Calculations on TlAlW₂O₈ (space group P3̄m1, no. 164) with EV93 yield an optical constant k at λ = 193 nm of 0.929, a static refractive index n(0) averaged over directions of 1.731 and a refractive index difference ne − no of -0.028.